DFT results

* amorphous Si69Al31 oxynitride with 40% N: r2SCAN+rVV10 (remark: a learned potential made the glass) dens. 2.88 g/cm³
* tetragonal La₂Mo₂O₇ (space group I4₁/a): r2SCAN+U ratio of bulk to shear moduli (K/G) 2.27, P-wave velocity VP 6.71 km s⁻¹, vt 3.54 km s⁻¹, average elastic wave velocity vm 3.95 km s⁻¹, Debye characteristic temperature 493 K, κL,min 1.3 W m-1 K-1
* amorphous Si72Ba28 oxide: DFT (r2SCAN) (remark: a learned potential made the glass) dielectric constant κ (static) 7.713
* Mg4Ir7P6 (space group Im-3m): DFT (r2SCAN) bulk elastic modulus 196 GPa
* triclinic K₂Np₃O₈(SeO₃)₂ (space group P1̄): r2SCAN shifted to the HSE06 gap RI at 589 nm (4° from the c axis) 1.81, refractive index at 589 nm in a direction 45° from the b axis 1.90, n(589 nm) at 28° from the a axis 1.93
* rhombohedral TlScTe₂ (space group R3̄m): r2SCAN+rVV10 N(EF) with SOC 0.009 per eV per atom
* cubic Nb₆CrGa (space group Pm3̄): r2SCAN+SOC local orbital moment on Nb for spin quantisation along the a axis -0.008 μ_B, local orbital moment on Cr for spin quantisation along the a axis -0.039 μ_B
* Ba₀.₅Pb₀.₅Zr₀.₂₅Sn₀.₇₅O₃/LaLuO₃ heterojunction (substrate: Ba₀.₅Pb₀.₅Zr₀.₂₅Sn₀.₇₅O₃(001)): a dielectric-dependent hybrid+SOC valence band offset of Ba₀.₅Pb₀.₅Zr₀.₂₅Sn₀.₇₅O₃ with respect to LaLuO₃ -0.398 eV, calculated Eg(Ba₀.₅Pb₀.₅Zr₀.₂₅Sn₀.₇₅O₃) 4.325 eV, calculated Eg(LaLuO₃) 6.610 eV
* tetragonal LaY₅Au₄ (space group P4/mmm): DFT (r2SCAN) interband ε2 at 3 eV 6.4, interband ε2 at 5 eV 5.6
* rhombohedral TlIrF₆ (space group R3̄): DFT (r2SCAN) net magnetic moment μ 0.25 μB per atom
* tetragonal V₅W₄Rh (space group P4/mmm): DFT (r2SCAN) bare intraband plasma frequency ħω_p 4.56 eV, minimum unscreened plasma energy over polarizations 3.74 eV, plasmonic figure of merit −ε′/ε″ at 633 nm 0.30, opaque-surface solar absorptance α_sol 34 %, T_lum (film thickness 10 nm) 20 %, bandwidth of hyperbolic dispersion 0.00 eV
* K2TeCl5 (space group Cmcm): r2SCAN+rVV10 formation energy -1.45 eV/atom
* cubic MoCo₁₀B₃ (space group Fm3̄m): DFT (r2SCAN) electric field gradient Vzz at Mo 0.00 ×10²¹ V/m², electric field gradient Vzz at B 0.19 ×10²¹ V/m², asymmetry parameter η of the B EFG tensor 0.00, absolute value of the nuclear quadrupole coupling constant of boron 0.189 MHz, highest zero-field quadrupole resonance frequency of the B nuclei 0.094 MHz
* tetragonal VAgAu₆ (space group P4/mmm): DFT (r2SCAN) avg. Bader vol. (V) 10.9 Å³, avg. Bader vol. (Ag) 15.4 Å³, avg. Bader vol. (Au) 18.6 Å³
* delafossite copper indium oxide (space group R3̄m), C_O: hybrid DFT (HSE06) (remark: further charges may be stable) (0/1−) level relative to the valence band maximum 1.03 eV, (0/1−) level's depth below the conduction band minimum 0.66 eV
* Pd₇Cu₅, (100) thin film, t_film ≈ 7 Å, surface ∥ parent {10-10}_hex, Li replacing the outermost Cu: DFT-PBEsol electronic DOS in a window of about ±0.2 eV centered on the Fermi energy 1.388 states/eV per atom